Within PET-OMAD-S (machine-learned potential), PtAg3 [I4/mmm] is found to have a formation energy from the elements of 0.03 eV/atom.
Within SevenNet-0 (machine-learned potential), Ga2Hf [Cmcm, no. 63] is found to have a formation energy from the elements of -0.41 eV/atom.